Calculated properties

r2SCAN meta-GGA run on scandium platinum carbide (Sc3PtC) (Imma) finished: mean Bader charge (Sc) = 1.63 e, mean Bader charge (Pt) = -2.59 e, mean Bader charge (C) = -2.29 e
r2SCAN meta-GGA run on AgMnNpS4 (Imma) finished: mean Bader charge (Ag) = 0.47 e, mean Bader charge (Mn) = 1.33 e, mean Bader charge (Np) = 2.03 e, mean Bader charge (S) = -0.96 e
r²SCAN+rVV10 run on Ag6TeS2 (C2/m) finished: mean Bader charge (Ag) = 0.28 e, mean Bader charge (Te) = -0.36 e, mean Bader charge (S) = -0.66 e
r²SCAN+rVV10 run on Zr3VS8 (R-3m) finished: mean Bader charge (Zr) = 2.17 e, mean Bader charge (V) = 1.66 e, mean Bader charge (S) = -1.02 e
r2SCAN meta-GGA run on PdGa3Sn (P21/m) finished: mean Bader charge (Pd) = -0.85 e, mean Bader charge (Ga) = 0.22 e, mean Bader charge (Sn) = 0.20 e
r²SCAN+U run on cesium copper iron fluoride (Cs2CuFe3F12) (P-1) finished: mean Bader charge (Cs) = 0.95 e, mean Bader charge (Cu) = 1.44 e, mean Bader charge (Fe) = 1.97 e, mean Bader charge (F) = -0.77 e
r2SCAN meta-GGA run on La3Pd7Au2 (R-3m) finished: mean Bader charge (La) = 1.54 e, mean Bader charge (Pd) = -0.51 e, mean Bader charge (Au) = -0.52 e
r2SCAN meta-GGA run on La-Pd-Pt compound La4PdPt3 (Pmm2) finished: mean Bader charge (La) = 1.48 e, mean Bader charge (Pd) = -1.26 e, mean Bader charge (Pt) = -1.55 e
r2SCAN meta-GGA run on ordered Hf3In0.8Al0.2 (P4/mmm) finished: mean Bader charge (Hf) = 0.40 e, mean Bader charge (In) = -1.28 e, mean Bader charge (Al) = -0.92 e
r2SCAN meta-GGA run on palladium silver antimonide (Pd4AgSb) (C2/m) finished: mean Bader charge (Pd) = -0.18 e, mean Bader charge (Ag) = 0.10 e, mean Bader charge (Sb) = 0.61 e
r2SCAN meta-GGA run on chromium manganese ruthenium antimonide (CrMnRuSb) (F-43m) finished: mean Bader charge (Cr) = 0.53 e, mean Bader charge (Mn) = 0.56 e, mean Bader charge (Ru) = -0.85 e, mean Bader charge (Sb) = -0.24 e
r2SCAN meta-GGA run on Zr6AuTe2 (P-62m) finished: mean Bader charge (Zr) = 0.99 e, mean Bader charge (Au) = -2.42 e, mean Bader charge (Te) = -1.77 e
r2SCAN meta-GGA run on Y-In-Al compound Y3In2Al2 (C2/m) finished: mean Bader charge (Y) = 1.46 e, mean Bader charge (In) = -1.57 e, mean Bader charge (Al) = -0.63 e
r²SCAN+U run on Sr2YCu2CrO8 (P4/mmm) finished: mean Bader charge (Sr) = 1.65 e, mean Bader charge (Y) = 2.23 e, mean Bader charge (Cu) = 1.12 e, mean Bader charge (Cr) = 2.21 e, mean Bader charge (O) = -1.25 e
r2SCAN meta-GGA run on Ca-Y-Mg compound CaY5Mg6 (Immm) finished: mean Bader charge (Ca) = 1.21 e, mean Bader charge (Y) = 0.97 e, mean Bader charge (Mg) = -1.01 e
r2SCAN meta-GGA run on Sc-Fe-Rh compound ScFe3Rh4 (P4/mmm) finished: mean Bader charge (Sc) = 1.58 e, mean Bader charge (Fe) = 0.61 e, mean Bader charge (Rh) = -0.85 e